1. Ta3W2Mo3 (Imm2), +0.5% biaxial strain in the (010) plane: r²SCAN mean atomic volume 17 A^3/atom
2. Sr3Ga2O6 (R-3): HSE06 ΔHf -2.5 eV/atom
3. copper niobium vanadium telluride (Cu6NbVTe8) (No. 111), substitutional Co impurity at the Nb site, in the growth that favours it most: r²SCAN+rVV10 with HSE06 band edges (remark: further charges may be stable) formation energy E_f of the defect with charge -1 for a Fermi level at the top of the valence band 1.58 eV, formation energy E_f of the defect with charge -2 for a Fermi level at the top of the valence band 2.84 eV, formation energy E_f of the defect with charge -3 for a Fermi level at the top of the valence band 4.63 eV
4. barium hafnium selenide (Ba2HfSe4) (No. 139): PET-OMAD-S+D3(BJ) (machine-learned potential) ΔHf -1.7 eV/atom
5. trigonal CaMg2As2(0001) with a rhombohedral SrCN2(01-12) overlayer: r²SCAN+rVV10 with HSE06 band edges VBM of the film relative to the substrate -2.98 eV, CBM of the film relative to the substrate -0.42 eV
6. HfSn3SSe7 (P3m1), -1.2% biaxial strain in the (0001) plane: LDA elastic strain energy 3.122 meV/atom, half-trace of the in-plane stress tensor (compression negative) -1.698 GPa
7. MgTlBr2Cl (No. 123): r²SCAN+rVV10 nearest-neighbour bond length d(Mg–Cl) 2.43 Å, nearest-neighbour bond length d(Mg–Br) 2.65 Å, nearest-neighbour bond length d(Tl–Br) 3.59 Å
8. silver beryllium aluminum telluride (AgBe2AlTe4) (No. 121): r²SCAN+rVV10 bulk elastic modulus 56 GPa